According to r2SCAN+rVV10, RbCuO (Cmcm) has a computed smallest direct gap of 1.20 eV.
According to DFT (r2SCAN), AgBaCuS₂ (P4/nmm) has a magnetization M of 0.00 Bohr magnetons per atom.
At the DFT-PBE level, hexagonal perovskite BaS₃V shows a largest local moment of 0.77 μ_B, a saturation magnetization of 0.08 T, an unsigned degree of spin polarisation at EF of 82 % and an energy gain of the FM state over the most stable alternative spin configuration of 6 meV per magnetic atom.
According to DFT-PBEsol, β-Sn (I41/amd) (at 3 GPa) has a DOS within ~0.2 eV of EF of 0.443 states/eV per atom and an average Fermi velocity of 13.30 10⁵ m/s.
At the DFT-PBE level, FePtSb (P-62m) shows a volume per atom of 17.1 Å^3/atom.
According to r2SCAN+U, FeO₈Sb₂V (P2) has a formation energy per atom of -1.86 eV/atom.
At the PBEsol energies in the five-frequency model level, antimony in copper at −1.5 GPa and 365 °C (remark: positive pressure is hydrostatic tension) shows a solute tracer diffusion activation energy of 1.80 eV.
According to r2SCAN+rVV10, CoGeTa (F-43m) has a volume per atom of 15.0 Å^3/atom.
According to DFT-PBEsol, Cu3Ti-type Cu₃Sn(100) surface (4.3 Å film) has a DOS within ~0.2 eV of EF of 0.489 states/eV per atom.
According to DFT-PBEsol, D022 Ni₃Ta has an ab-plane electron-phonon resistivity at room temperature of 8.386 uOhm cm, a phonon contribution to the c-axis resistivity at room temperature of 12.40 uOhm cm, a dimensionless electron–phonon coupling λel-ph of 0.151 and an average distance an electron travels between collisions at room temperature of 14.71 nm.
At the r2SCAN+rVV10 level, Li₂Mn₂OS₂ (I4/mmm) shows a largest altermagnetic band splitting of 1.43 eV, a mean altermagnetic band splitting of 0.589 eV and an energy of the lowest non-altermagnetic order relative to the lowest altermagnetic order of 0.7 meV per magnetic atom.
According to DFT-PBEsol, L12 Co₃Ta (Pm-3m) has a lattice parameter a of 3.589 Å, a crystallographic density Dx of 12.85 g/cm^3, a nearest-neighbor distance averaged over all atoms of 2.538 Å, a shortest bond length from Ta to its first coordination sphere of 2.538 Å and a largest Ta–ligand distance in the first coordination shell of 2.538 Å. When Co3Ta (Pm-3m) is measured, a = 3.647 Å (α, Cu3Au type, metastable phase, X-ray diffraction) and the density is 12.25 g/cm³ (α, Cu3Au type, X-ray density, metastable phase, X-ray diffraction).